DFT results

IrRh2Co5 [C2221] was studied in r2SCAN meta-GGA, where its conventional cell volume equals 397.2 Å³, its number of formula units Z equals 4 and its volume per atom equals 12.41 Å³.
Within PW91, ScAlN2 [P4/mmm] is found to have a conventional cell volume (4 atoms) of 40.76 Å³ and a volume per atom of 10.19 Å³.